Calculated properties

According to r2SCAN + SOC, SrRhIrP2 (P3_221, #154) has a r²SCAN energy gap with spin-orbit interaction of 0.32 eV. At the r2SCAN level, NaCaAlH6 (F-43m, #216) shows an energy above the convex hull of 20 meV/atom, a cohesion energy of 2.65 eV per atom and a crystal density of 1.75 g/cm^3. According to PBEsol, YTlSSe (P-6m2, #187) (uniaxially strained by -2.4% along [0001]) has a volume per atom of 26.1 A^3/atom. According to r2SCAN, CuInSnS4 thiospinel (Imma, #74) (for T = 600 K) has a κ_L along a in a single 100 nm grain of 1.5 W/mK, a grain-interior phonon thermal conductivity parallel to b at 100 nm grain size of 1.2 W/mK and a c-axis κ_ph within one 100 nm crystallite of 1.3 W/mK. According to r2SCAN+U, Mn3CrO6 (R-3, #148) has an electron density-of-states effective mass of 2.5 mₑ, a N_C (300 K) of 1e+20 per cm³, an energy separation to the next conduction band of the same spin of 0.13 eV, an energy separation to the opposite-spin conduction band minimum of 1.87 eV, an effective mass of holes of 4.4 mₑ and a hole DOS mass m_dh of 4.5 mₑ. According to r2SCAN shifted to the HSE06 gap + SOC, Bi2(SO4)3 (R-3, #148) has a refractive index extrapolated to infinite wavelength of 1.73, an optical permittivity ε_opt of 2.98, a refractive index n (λ = 589 nm) of 1.76, an optical birefringence (λ → ∞) of 0.017, a Δn(589 nm) of 0.019 and an Abbe number of 28. At the r2SCAN + SOC level, ZnAu2F12 (C2/c, #15) shows a r²SCAN energy gap with spin-orbit interaction of 2.36 eV. At the r2SCAN with HSE06 band edges level, N on O's site in Mg2Ge3O8 (C2/m) (site 4i at 0.1 0 0.37) (remark: further charges may be stable) shows a (0/−1) CTL above the VBM of 2.43 eV and a (0/−1) CTL below the CBM of 2.89 eV. According to r2SCAN+rVV10, I41/amd SrCu2O2(100) on R-3 MnTiO3(01-12) has a W_sep of 1.79 J m⁻², a d_min (film–substrate) of 1.86 Å and an interface dipole barrier of -1.16 eV. According to PBEsol, Sc2Se3 (Pnma, #62) ((001)-plane biaxial strain: +4.5%) has a strain energy E_s of 33.26 meV/atom and a mean biaxial stress (tension positive) of 5.359 GPa. At the r2SCAN level, Sr3CoIrO6 (R-3c, #167) shows a theoretical band-gap energy of 0.37 eV. According to r2SCAN, Sr2BiIn3O8 (R3m, #160) has a F_vib including zero-point energy at 50 K of 52 meV/atom, a F_vib including zero-point energy at 100 K of 49 meV/atom, a F_vib including zero-point energy at 200 K of 37 meV/atom, a F_vib including zero-point energy at 298 K of 15 meV/atom, a F_vib including zero-point energy at 600 K of -89 meV/atom and a F_vib including zero-point energy at 1000 K of -284 meV/atom.